Simulation summary

formula  space group  theory  remark  result
ZnCdO2  Pna2_1  r2SCAN meta-GGA  -  unit-cell volume 221.4 Å³; number of formula units Z 4
Al2InAs3  I-4m2  DFT-LDA  -  unit cell volume 287.0 Å³; number of atoms in the cell 12
CuRhZr  Imm2  r2SCAN meta-GGA  -  unit cell volume (6 atoms) 94.74 Å³
HfNb3Si4  Pm  DFT (PBE)  -  unit cell volume (8 atoms) 127.5 Å³
sodium metaborate (NaBO2)  R-3c  BEEF-vdW  -  unit cell volume (hexagonal axes, Z = 18) 823.7 Å³
AlN  F-43m  DFT (PBEsol)  -  unit cell volume (8 atoms) 83.99 Å³
aluminium antimonide (AlSb)  Pmmn  DFT (PBEsol)  -  cell volume V 92.92 Å³; number of formula units Z 2; volume per atom 23.23 Å³
GaMnLa3S7  P6_3  r²SCAN+rVV10  not the ground state  unit-cell volume 546.5 Å³; number of formula units Z 2; volume per atom 22.77 Å³
MgZr3Sc3Sn  Pm  PET-OMat-S (machine-learned potential)  -  unit cell volume 182.0 Å³; number of formula units Z 1; volume per atom 22.75 Å³
PbLi2GeS3Se  Cm  optB88-vdW  -  cell volume V 360.6 Å³; number of atoms in the cell 16
Mo4S6SeTe  Pm  PBE+D3(BJ)  -  unit-cell volume (12 atoms) 220.2 Å³
nickel monogermanide (NiGe)  I4_1/amd  GAM  -  volume of the conventional unit cell 100.6 Å³; number of atoms in the cell 8
perovskite zinc metagermanate  Pnma  PET-OMAD-S (machine-learned potential)  -  cell volume (20 atoms) 186.6 Å³
CaTiGeO5  C2/c  HSE06+D3  -  unit cell volume (32 atoms) 376.6 Å³; volume per atom 11.77 Å³
Cd4AsSe2I  Fmm2  HSE06 hybrid DFT  -  unit cell volume 1004 Å³; number of formula units Z 4
Zr2HfSi2  P4/mbm  r2SCAN meta-GGA  -  unit cell volume (10 atoms) 184.8 Å³
SnPbCs2GeTe4  Cm  DFT (PBEsol)  -  unit cell volume 666.0 Å³; number of atoms in the cell 18
ScP2S6  R3  r²SCAN+rVV10  -  unit cell volume (hexagonal axes) 611.3 Å³; number of formula units Z 3; volume per atom 22.64 Å³
In2Au5Pd5  C2/m  r2SCAN meta-GGA  -  unit cell volume (24 atoms) 401.0 Å³
WAlSr3N5  P-1  r2SCAN meta-GGA  -  unit cell volume 337.0 Å³; number of atoms in the cell 20
SrBa3Ge2O6  P-3m1  DFT (PBEsol)  -  volume of the conventional unit cell (12 atoms) 218.2 Å³
BaPdGa3  I4mm  LAK  -  conventional cell volume 232.6 Å³; number of formula units Z 2
CsCl-type tin monotelluride  -  HSE06 hybrid DFT  -  unit cell volume 57.68 Å³; number of formula units Z 1; volume per atom 28.84 Å³
MnLiSe2  I4_1/amd  r2SCAN meta-GGA  -  unit cell volume (16 atoms) 303.8 Å³; volume per atom 18.99 Å³